Simulation summary

r2SCAN meta-GGA predicts that the bcc Fe(2 1 1) surface [Im-3m, #229] (top layer Fe, then Fe) has a direction-averaged surface stress (tensile positive) of 2.1 N/m.

r²SCAN+rVV10 with HSE06 band edges predicts that a F-43m AlAs(110)/Fd-3m Lu2Ti2O7(110) stack has a barrier height for holes going from the film to the substrate of 1.44 eV and a barrier height for electrons going from the substrate to the film of -0.85 eV.

r²SCAN+U gives KCr3O8 [C2/m, #12] a hole mass along the b-axis of 8.1 mₑ and a hole mass 2° off the a-axis of 12 mₑ.

r²SCAN+rVV10 gives amorphous Sb10Ge7Se83 (remark: a learned potential made the glass) a volumetric mass density of 4.48 g/cm³.

r²SCAN+rVV10 predicts that Bi4As2Se3 [P-3m1] has an energy separation between the two highest valence bands of 0.19 eV.

DFT-LDA predicts that Mg2NiAl3 [P63/mmc] has a mean density of states in a window of roughly ±0.4 eV centred on E_F of 0.331 states/eV per atom.

r²SCAN+rVV10+SOC gives Pb3Zn5S6Te2 [P3m1] a V/N of 26.3 Å³ per atom.

r²SCAN+rVV10 shifted to the HSE06 gap predicts that C9H9N3O6 [P-1, #2] has a refractive index n (λ → ∞) of 1.77, an ε_∞ of 3.13, a n at 589 nm of 1.84, a Δn (long-wavelength limit) of 0.448, a double refraction for 589 nm light of 0.552 and a reciprocal dispersive power of 13.

r²SCAN+rVV10 predicts that R-3m Sb2Te2Se(0001) with a F-43m CdSe(111)A overlayer has an ideal work of separation of 0.362 J m-2, a closest atomic contact across the interface of 3.23 Å and an interfacial dipole shift of 0.421 eV.

r2SCAN meta-GGA gives pseudobrookite-type Sc2TiO5 a ratio of bulk to shear moduli (K/G) of 2.53, a speed of sound (longitudinal) of 8.61 km s⁻¹, a v_t of 4.39 km s⁻¹, a Debye velocity of 4.91 km s⁻¹, a T_D of 631 K and a minimum lattice thermal conductivity of 1.8 W/m·K.

r2SCAN meta-GGA predicts that La3Y2In [P-1, #2] has a C11 of 60.6 GPa, a C12 of 26.4 GPa, a C13 of 19.1 GPa, a C22 of 64.8 GPa, a C23 of 26.9 GPa and a C33 of 58.3 GPa.

r2SCAN meta-GGA gives CoOF [Pmn21, #31] a B_0 of 158 GPa.